DFT results

r²SCAN+U and HSE06 predicts that monoclinic MgMnGe2O6 [No. 15] has a centre of the most intense infrared absorption band of 739 1/cm, a band strength A of the most intense IR absorption of 995 km/mol, a combined IR intensity of all vibrational modes of 5946 km/mol and a max. polar LO freq. of 894 1/cm.
DFT (r2SCAN) predicts that orthorhombic ScMgAl [No. 74] has an intrinsic resistivity at 300 K of 21.7 μΩ cm.
r²SCAN + spin-orbit coupling gives orthorhombic Rb2ZnSe2 [No. 72] a band gap E_g including spin-orbit coupling (r2SCAN) of 2.66 eV.
DFT (r2SCAN) predicts that monoclinic potassium chlorate has a ΔE_f of -0.81 eV per atom. In the lab, it shows a formation enthalpy of -397.73 kJ/mol (298.15 K).
r²SCAN shifted to the HSE06 gap gives orthorhombic Na3AlP2 [No. 72] a static index of refraction (electronic only) of 2.48, a high-frequency dielectric constant of 6.15, a real refractive index (589 nm) of 2.79, an optical birefringence (λ → ∞) of 0.109, a birefringence Δn at 589 nm of 0.133 and a photon energy hν at the 1 per micron onset of direct absorption of 2.44 eV.
DFT (r2SCAN) gives HfPtGa2 [Cmcm] a real part of the relative permittivity at 633 nm of 2.0 and an imaginary relative permittivity (2nk) at 633 nm of 22.
DFT (r2SCAN) gives tetragonal Ti2RhIn [No. 123] a magnetization M of 0.00 μ_B/atom.
r²SCAN+rVV10 predicts that melt-quenched amorphous Ge–Si–As–Se (17 at.% Ge, 15 at.% Si, 8 at.% As and 60 at.% Se) (remark: a learned potential made the glass) has a mean Z*_As of 0.74 e, a mean Z*_Ge of 2.13 e, a mean Z*_Se of -1.28 e and a mean Z*_Si of 2.33 e.
r²SCAN+rVV10 predicts that monoclinic K3Ca2PaSe6 [No. 12] has an n-type DOS effective mass of 23 m₀, a N_C (300 K) of 2.8e+21 cm^-3, a gap to the next-higher conduction band of 0.15 eV, a hole effective mass of 3.9 m₀, a m_h* (DOS) of 9.6 m₀ and an effective density of states for holes at T = 300 K of 7.4e+20 cm^-3.
r²SCAN+U gives orthorhombic KCo3Fe(PO4)3 [No. 58] a magnetization M of 0.35 μ_B/atom.
DFT (r2SCAN) predicts that tetragonal RuCo3Al4 [No. 123] has an atomic volume of 11.8 Å³/atom.
DFT (r2SCAN) gives monoclinic KV5Se8 [No. 8] (for T = 300 K) a median mean free path of heat carriers of 25 nm, a median velocity of the phonons responsible for heat conduction of 2.2 km/s and a τ_median of heat-conducting phonons of 10 ps.
DFT (r2SCAN) predicts that monoclinic La4SiSe2S [No. 10] has an Eliashberg coupling constant λ of 0.27, a share of the total EPC constant due to the three lowest-frequency phonon branches of 10 %, a T_c of 0.00 K, a superconducting critical temperature T_c (anisotropic calculation) of 0.00 K, an electronic heat capacity coefficient renormalised by electron-phonon coupling of 9.9 mJ/(K² mol of formula units) and a N_↑(E_F) + N_↓(E_F) of 0.41 per eV per atom.
r²SCAN+rVV10 predicts that melt-quenched amorphous Ge–Te–S (13 at.% Ge, 52 at.% Te and 35 at.% S) (remark: a learned potential made the glass; this method failed its lab check; its conductivities tend to be low) has a diffuson thermal conductivity (Allen-Feldman) at 300 K of 0.133 W/mK and a thermal diffusivity κ/(ρc) at 300 K of 0.109 mm²/s.
r²SCAN+rVV10 predicts that Sr2MgBiSb [Cmc21] has a shortest Mg–Bi bond length of 2.89 Å, a shortest Mg–Sb bond length of 2.95 Å and a shortest Sr–Bi bond length of 3.31 Å.
DFT (r2SCAN) gives cubic MgHfPdIn [No. 216] a density of states at the Fermi energy including spin-orbit interaction of 0.38 per eV per atom.